With r²SCAN+rVV10, we obtain for MoSi-terminated Mo<sub>3</sub>Si (001) covered by K (110) a work of separation of 1.26 J/m², a work of adhesion (at most twice the metal's surface energy) of 0.26 J/m², a contact angle of 0 degrees and a spacing of 2.68 Å.